Task: estimate the r2SCAN+rVV10 result for a film of titanium disilicide (111) (Fddd) on monoclinic zirconia(11-1).
Answer: shortest distance across 1.68 Å and interface dipole 0.97 eV